Calculated properties

| Compound | Symmetry | Theory | Result |
|---|---|---|---|
| La$_{15}$Mo$_{8}$SbO$_{48}$ | Cm | HSE06 | unit cell volume (144 atoms) 2310 Å³ |
| ZrCo$_{2}$Ge$_{2}$ | I4/mmm | r2SCAN | unit cell volume (Z = 2) 144.7 Å³ |
| KLiTa$_{2}$O$_{6}$ | C2 | PBEsol | unit-cell volume 275.5 Å³; number of formula units Z 2 |
| 4H-ZnS | P63mc | PBEsol+D3 | cell volume (Z = 4) 149.8 Å³ |
| CaMgO$_{4}$ | P2$_{1}$/c | PBEsol | cell volume 132.4 Å³; number of formula units Z 2 |
| Ca3HfZrO7 | I4mm | PBEsol | unit cell volume (Z = 2) 332.4 Å³; volume per atom 13.85 Å³ |
| NbC | P63/mmc | PBE | unit cell volume (Z = 2) 45.02 Å³; volume per atom 11.25 Å³ |
| Pt$_{4}$Si$_{5}$Ge$_{3}$ | P-43m | rMS-RPBEl | volume of the unit cell 200.7 Å³; number of formula units Z 1 |